Simulation summary

Compound & Space group & System & Theory & Calculated E$_{g}$ (direct) [eV] \\
\hline
Ga$_{2}$AlB$_{2}$P$_{5}$ & R3m, rhombohedral & -2% strain applied along the [0001] axis & SCAN & 1.030 \\